Calculated properties

Q: What does MACE-MPA-0 (machine-learned potential) give for europium diselenide (space group #139)?
A: The unit cell volume is 305.7 Å³, the number of atoms in the cell is 12 and the volume per atom is 25.48 Å³.

Q: What does DFT (r2SCAN) give for LiOsMoO₆ (space group #102)?
A: The unit cell volume is 195.1 Å³ and the number of atoms in the cell is 18.

Q: What does r2SCAN+U give for Na₂VF₄ (space group #55)?
A: The unit cell volume (14 atoms) is 172.5 Å³ and the volume per atom is 12.32 Å³.

Q: What does SevenNet-0 (machine-learned potential) give for Ca₂N₂S (space group #15) (remark: doubtful)?
A: The unit cell volume (20 atoms) is 351.8 Å³ and the volume per atom is 17.59 Å³.

Task: estimate the r2SCAN+D3(BJ) result for RuGa₂ (space group #123).
Answer: unit cell volume 49.50 Å³, number of formula units Z 1 and volume per atom 16.50 Å³

Q: What does DFT-PBEsol give for ordered Cd₀.₇₅Zn₀.₂₅Se₀.₅Te₀.₅ (space group #35)?
A: The cell volume V is 471.1 Å³ and the number of atoms in the cell is 16.

Task: estimate the DFT-PBEsol result for siderite (FeCO3) (space group R-3c).
Answer: unit cell volume (hexagonal axes, Z = 6) 282.0 Å³ and volume per atom 9.401 Å³

Q: What does HSE06+D3(BJ) give for C12H12N2Te2 (space group P-1)?
A: The unit cell volume (Z = 1) is 313.3 Å³.

Task: estimate the DFT-PBE result for Cu₅Co₃ (space group #187).
Answer: cell volume V 101.0 Å³ and number of atoms in the cell 8

Q: What does PBE+rVV10L give for WMoSe₂Te₂ (space group #156)?
A: The conventional cell volume is 137.9 Å³ and the number of formula units Z is 1.

Task: estimate the revPBE+D3 result for beryllium (space group #194).
Answer: unit cell volume (2 atoms) 14.20 Å³

Task: estimate the DFT (LDA) result for W₂RuAl₅ (space group #123).
Answer: cell volume 115.6 Å³, number of formula units Z 1 and volume per atom 14.44 Å³